Compound & Symmetry & Case & experimental value & Method & Remark & Calculated band gap [eV] \\
\hline
NpCsBr4 & Cmcm & - & - & HSE06 & - & 3.75 \\
Al3GaN2P2(010) surface & Cm & t_film = 8.6 Å & - & r²SCAN & - & 1.51 \\
SnGe3 & R-3m & +3% uniaxial strain along [11-20] & - & MS0 & - & 0.00 \\
CoS & P4/m & - & - & HSE06 & - & 2.54 \\
WSe2 & P-6m2 & biaxial ε_∥ = -3%, (0001) plane & unstrained WSe2 (2H): band gap 1.2 eV (indirect, bulk, approximate) & DD-RSH-CAM & - & 1.55 \\
Pd3Sc2Y & P4/mmm & - & - & HSE06 & - & 0.00 \\
WLa2O6 & I-42m & - & - & PBE0 & - & 6.45 \\
AgW2Ta & Fm-3m & - & - & r²SCAN & - & 0.00 \\
CaTlIO6 & P-31c & - & - & HSE06 & - & 3.30 \\
Hf3AgK3S8 & R-3m & - & - & HSE06 & - & 1.00 \\
Sm2O2Se & P-3m1 & - & - & HSE06+D3 & 4f levels left out & 3.13 \\
Ga4B3As7 & R3m & biaxial ε_∥ = -1%, (0001) plane & - & GW (G0W0@r2SCAN) & - & 1.00 \\